Calculated properties

| formula | symmetry | functional | result |
|---|---|---|---|
| Y$_2$Se$_3$ | #167 | AM05 | volume of the conventional unit cell (hexagonal axes) 846.0 Å³; number of atoms in the cell 30; volume per atom 28.20 Å³ |
| SnCl$_3$ | #159 | r2SCAN+rVV10 | unit-cell volume (16 atoms) 459.4 Å³; volume per atom 28.71 Å³ |
| La$_2$ZnTiO$_6$ | #225 | DFT-PBEsol | conventional cell volume (40 atoms) 478.5 Å³ |
| ordered CsAl$_{0.5}$Ga$_{0.5}$S$_2$ | #5 | SevenNet-l3i5 (machine-learned potential) | unit cell volume 526.8 Å³; number of atoms in the cell 16; volume per atom 32.92 Å³ |
| Co$_2$GaAl | #225 | MACE-MPA-0 (machine-learned potential) | unit cell volume 188.1 Å³; number of formula units Z 4 |
| CoIn | #191 | DFT-PBEsol | unit-cell volume 100.6 Å³; number of atoms in the cell 6 |
| layered perovskite RbLaTa$_2$O$_7$ | - | SevenNet-l3i5 (machine-learned potential) | unit-cell volume (Z = 1) 174.2 Å³ |
| SrV$_2$O$_6$ | #21 | DFT (r2SCAN) | cell volume 779.8 Å³; number of atoms in the cell 54 |
| In3AlAsP3 | Pmm2 | HISS | unit cell volume 195.9 Å³; number of formula units Z 1 |
| LiBa2CuO4 | P4/mmm | hybrid DFT (HSE06) | unit cell volume (8 atoms) 121.1 Å³ |
| Ga$_2$SbBi | #115 | DFT (r2SCAN) | conventional cell volume (Z = 1) 121.6 Å³ |
| Cu$_3$N | #221 | DFT (r2SCAN) | conventional cell volume 54.65 Å³; number of atoms in the cell 4 |
| La$_2$Pd$_6$Al | #166 | MACE-MPA-0 (machine-learned potential) | volume of the conventional unit cell (hexagonal axes) 525.8 Å³; number of formula units Z 3 |
| TlBiCl$_2$F$_2$ | #166 | DFT (r2SCAN) | unit cell volume (hexagonal axes) 430.6 Å³; number of formula units Z 3 |
| ZnAl$_3$HfN$_5$ | #156 | DFT (r2SCAN) | unit-cell volume (20 atoms) 221.4 Å³; volume per atom 11.07 Å³ |
| ZrMo$_3$ | #71 | DFT (r2SCAN) | conventional cell volume (8 atoms) 135.8 Å³; volume per atom 16.97 Å³ |
| high-temperature clinoenstatite (MgSiO3) | C2/c | DFT-PBE | unit cell volume (Z = 8) 447.2 Å³ |
| Ti$_2$S | #194 | DFT-PBEsol | unit-cell volume 93.14 Å³; number of formula units Z 2; volume per atom 15.52 Å³ |
| Rh2TiSn | I4/mmm | r2SCAN+D3 | conventional cell volume (Z = 2) 122.2 Å³; volume per atom 15.28 Å³ |
| PbIn$_2$S$_2$Te$_2$ | #160 | r2SCAN+rVV10 | volume of the unit cell (hexagonal axes) 580.6 Å³; number of formula units Z 3 |
| AuBiAsBr | R3m | PBE+D3(BJ) | cell volume (hexagonal axes, 12 atoms) 324.2 Å³ |
| Cu2ZnTiS4 | I-42m | DFT-PBEsol | cell volume (16 atoms) 293.6 Å³ |
| CO$_2$ | #166 | SevenNet-0+D3(BJ) (machine-learned potential) | cell volume (hexagonal axes, Z = 3) 128.9 Å³ |
| KNO$_3$ | #194 | DFT (r2SCAN) | volume of the unit cell (Z = 2) 154.3 Å³; volume per atom 15.43 Å³ |